Computed values

r2SCAN predicts that La5Si3O13 (P63/m) has a bulk modulus B of 126 GPa.
r2SCAN gives NaBi2Sb3O11 (Pn-3, No. 201) a bulk modulus B of 125 GPa.
r2SCAN+rVV10 predicts that BaLaCuTe3 (Cmcm, No. 63) has a bulk modulus B of 38 GPa.
As measured, Cs2AgBiBr6 (Fm-3m) has a bulk modulus of 27.3 GPa. revPBE predicts that elpasolite Cs2AgBiBr6 has a bulk modulus B of 15 GPa.
r2SCAN predicts that ZnGaAl5 (P4/mmm, No. 123) has a bulk modulus B of 77 GPa.
r2SCAN predicts that CuCd2(PO4)2 (P-1) has a bulk modulus B of 83 GPa.
r2SCAN gives Mn13Fe3 (Amm2, No. 38) a bulk modulus B of 89 GPa.
r2SCAN predicts that CuTeSe (P213, No. 198) has a bulk modulus B of 62 GPa.
PET-OMat-S (machine-learned potential) gives HfZrMoCu (F-43m, No. 216) a bulk modulus B of 138 GPa.
r2SCAN+U gives Ti3Re2O10 (P42/mnm) a bulk modulus B of 244 GPa.
SevenNet-0 (machine-learned potential) predicts that CdOsCl6 (R-3, No. 148) has a bulk modulus B of 23 GPa.
r2SCAN predicts that Ca3Au2In4 (C2/m, No. 12) has a bulk modulus B of 52 GPa.
r2SCAN predicts that Ta2Os4IrGeB2 (P4/mbm, No. 127) has a bulk modulus B of 329 GPa.
r2SCAN gives Y3Ag2Zn4 (C2/m, No. 12) a bulk modulus B of 73 GPa.
r2SCAN predicts that V2NiPd3 (Pmm2) has a bulk modulus B of 181 GPa.
r2SCAN predicts that Mo4Mn5CrNi2 (C2/m) has a bulk modulus B of 292 GPa.